crystal, space group, method, remark, result
cryolite-type sodium hexafluoroscandate, -, DFT (r2SCAN), -, stiffness coefficient c44 25.9 GPa; stiffness coefficient c55 21.3 GPa; stiffness coefficient c66 28.4 GPa; stiffness coefficient c15 -1.3 GPa; stiffness coefficient c25 -0.8 GPa; stiffness coefficient c35 5.8 GPa
CsAu3Se2, P-3m1, r2SCAN+rVV10, -, stiffness coefficient c11 32.0 GPa; stiffness coefficient c12 14.7 GPa; stiffness coefficient c13 15.5 GPa; stiffness coefficient c33 20.3 GPa; stiffness coefficient c44 14.4 GPa; stiffness coefficient c14 -6.9 GPa
monoclinic NiN₂Se₂, "C2/m, monoclinic", r2SCAN+rVV10, -, stiffness coefficient c44 3.3 GPa; stiffness coefficient c55 4.6 GPa; stiffness coefficient c66 34.3 GPa; stiffness coefficient c15 -0.6 GPa; stiffness coefficient c25 1.2 GPa; stiffness coefficient c35 -1.0 GPa
tetragonal Gd₂Pd₂Cd, "P4/mbm, tetragonal", DFT (r2SCAN), -, stiffness coefficient c11 116 GPa; stiffness coefficient c12 67.3 GPa; stiffness coefficient c13 72.6 GPa; stiffness coefficient c33 109 GPa; stiffness coefficient c44 36.1 GPa; stiffness coefficient c66 37.4 GPa
Mg2FeRh3, P4/mmm, DFT (r2SCAN), -, stiffness coefficient c11 243 GPa; stiffness coefficient c12 119 GPa; stiffness coefficient c13 102 GPa; stiffness coefficient c33 221 GPa; stiffness coefficient c44 93.0 GPa; stiffness coefficient c66 94.6 GPa
NaOCN, R3m, DFT (r2SCAN), elastically unstable, stiffness coefficient c11 40.0 GPa; stiffness coefficient c12 14.5 GPa; stiffness coefficient c13 22.8 GPa; stiffness coefficient c33 102 GPa; stiffness coefficient c44 -2.3 GPa; stiffness coefficient c14 -1.4 GPa
monoclinic K₃Ce(PO₄)₂, "P2₁/m, monoclinic", r2SCAN+U, -, stiffness coefficient c44 14.0 GPa; stiffness coefficient c55 30.4 GPa; stiffness coefficient c66 23.9 GPa; stiffness coefficient c15 2.6 GPa; stiffness coefficient c25 4.3 GPa; stiffness coefficient c35 2.6 GPa
tetragonal SrY₂In₂, "P4/mbm, tetragonal", DFT (r2SCAN), -, stiffness coefficient c11 85.9 GPa; stiffness coefficient c12 23.4 GPa; stiffness coefficient c13 36.4 GPa; stiffness coefficient c33 59.1 GPa; stiffness coefficient c44 33.2 GPa; stiffness coefficient c66 36.9 GPa
Y2Al3Si, Pmm2, DFT (r2SCAN), -, stiffness coefficient c11 65.2 GPa; stiffness coefficient c12 52.2 GPa; stiffness coefficient c13 57.3 GPa; stiffness coefficient c22 184 GPa; stiffness coefficient c23 54.6 GPa; stiffness coefficient c33 183 GPa
TaRh2, Pnma, DFT (r2SCAN), -, stiffness coefficient c11 410 GPa; stiffness coefficient c12 218 GPa; stiffness coefficient c13 171 GPa; stiffness coefficient c22 285 GPa; stiffness coefficient c23 220 GPa; stiffness coefficient c33 402 GPa
Fe2P5O15, Pc, r2SCAN+U, -, stiffness coefficient c11 148 GPa; stiffness coefficient c12 40.2 GPa; stiffness coefficient c13 73.8 GPa; stiffness coefficient c22 89.7 GPa; stiffness coefficient c23 45.1 GPa; stiffness coefficient c33 161 GPa
orthorhombic Ba₄Cu₃In, "Pmm2, orthorhombic", DFT (r2SCAN), -, stiffness coefficient c11 26.5 GPa; stiffness coefficient c12 23.3 GPa; stiffness coefficient c13 21.2 GPa; stiffness coefficient c22 31.4 GPa; stiffness coefficient c23 20.0 GPa; stiffness coefficient c33 18.7 GPa
La4Ni3Si, Pmm2, DFT (r2SCAN), -, stiffness coefficient c44 19.0 GPa; stiffness coefficient c55 12.3 GPa; stiffness coefficient c66 25.0 GPa
monoclinic Mg₄Pd₂In₃, "C2/m, monoclinic", DFT (r2SCAN), -, stiffness coefficient c44 46.0 GPa; stiffness coefficient c55 18.8 GPa; stiffness coefficient c66 38.3 GPa; stiffness coefficient c15 -10.1 GPa; stiffness coefficient c25 -0.9 GPa; stiffness coefficient c35 -12.5 GPa
monoclinic ZnSiP, "C2/m, monoclinic", DFT (r2SCAN), -, stiffness coefficient c11 182 GPa; stiffness coefficient c12 65.1 GPa; stiffness coefficient c13 10.3 GPa; stiffness coefficient c22 184 GPa; stiffness coefficient c23 12.4 GPa; stiffness coefficient c33 117 GPa
triclinic Li₃Al(BO₃)₂, "P-1, triclinic", DFT (r2SCAN), -, stiffness coefficient c44 49.3 GPa; stiffness coefficient c55 59.3 GPa; stiffness coefficient c66 50.3 GPa; stiffness coefficient c14 -7.4 GPa; stiffness coefficient c15 -4.5 GPa; stiffness coefficient c16 -7.6 GPa